Calculated properties

ordered Ti0.5Hf0.5O2 [No. 30] by DFT (PBE) => cell volume (12 atoms) 138.7 Å³
RhLa2CaS2O4 [No. 2] by SevenNet-0 (machine-learned potential) => cell volume (10 atoms) 172.4 Å³, volume per atom 17.24 Å³
Pd2I3Br [C2221] by r2SCAN meta-GGA => cell volume (48 atoms) 1573 Å³
SnCdCu2TeS3 [No. 8] by r2SCAN meta-GGA => cell volume 371.7 Å³, number of atoms in the cell 16